With r2SCAN+U shifted to the HSE06 gap, we obtain for Li3FeVP2O8F2 in P-1 a n (λ = 589 nm, E at 13° to c) of 1.65, a refractive index at 589 nm for light polarized at 37° to b of 1.72 and a principal refractive index at 589 nm (39° from a) of 1.79.